{"formula": "tetragonal Ni12PtGe3", "sg": "P4/mmm", "xc": "r2SCAN", "conventional cell volume (Z = 1) [Å³]": 180.2}
{"formula": "orthorhombic Ta2CuRuNi2Ga2", "sg": "C222", "xc": "HISS", "conventional cell volume [Å³]": 217.0, "number of atoms in the cell": 16, "volume per atom [Å³]": 13.56}
{"formula": "rhombohedral Ga2AlInO6", "sg": "R3", "xc": "SevenNet-l3i5 (machine-learned potential)", "conventional cell volume (hexagonal axes) [Å³]": 312.1, "number of formula units Z": 3}
{"formula": "CdBe2HgTe4", "sg": "I-42m", "xc": "vdW-DF2", "conventional cell volume [Å³]": 502.0, "number of atoms in the cell": 16}
{"formula": "Nb3Ni3Ga2", "sg": "Cmcm", "xc": "r2SCAN", "conventional cell volume (Z = 4) [Å³]": 462.7}
{"formula": "hexagonal SnMoSe4", "sg": "P-6m2", "xc": "rev-vdW-DF2", "conventional cell volume [Å³]": 137.8, "number of atoms in the cell": 6}
{"formula": "rhombohedral CdPbSSe", "sg": "R3m", "xc": "PBEsol", "conventional cell volume (hexagonal axes) [Å³]": 738.8, "number of formula units Z": 6}
{"formula": "rhombohedral AlInN2", "sg": "R3m", "xc": "r2SCAN", "conventional cell volume (hexagonal axes, 12 atoms) [Å³]": 154.9}